Computed values

Formula; Space group; Functional; Result
ZrPd2Al; Immm; HSE06; "unit cell volume 132.4 Å³; number of formula units Z 2; volume per atom 16.55 Å³"
K3Ta2BiO9; P-3m1; SCAN+rVV10; "unit cell volume 196.8 Å³; number of formula units Z 1"
RbBeNbO4; Pna21; r2SCAN; unit cell volume (28 atoms) 454.4 Å³
K2AgSbBr6; Fm-3m; PET-OMat-S (machine-learned potential); "unit cell volume 1425 Å³; number of formula units Z 4; volume per atom 35.63 Å³"
FeHgAsO; P4/nmm; r2SCAN; "unit cell volume 154.2 Å³; number of formula units Z 2"
Cu3O4; Fd-3m; PBE; "unit cell volume 579.8 Å³; number of formula units Z 8; volume per atom 10.35 Å³"
Ti6Fe24AlSi17; Immm; r2SCAN; unit cell volume (Z = 2) 1031 Å³
D022-ScAl3; -; r2SCAN; "unit cell volume 140.6 Å³; number of atoms in the cell 8; volume per atom 17.57 Å³"